Q: What does r2SCAN+SOC give for holes in the valence band of Rb₃BAs₂ (C2/c)?
A: The S (300 K, doping 1e+18 cm⁻³) is 595 uV/K, the S (300 K, doping 1e+19 cm⁻³) is 398 uV/K, the S (300 K, doping 1e+20 cm⁻³) is 213 uV/K and the S (300 K, doping 1e+21 cm⁻³) is 78 uV/K.

Q: What does PBEsol give for CuPdCo₄ (P6̄)?
A: The average DOS within approximately ±0.2 eV of the Fermi level is 0.917 states/eV per atom, the near-E_F spin polarization is -68.71 % and the largest local spin magnetic moment μ_spin is 1.768 Bohr magnetons.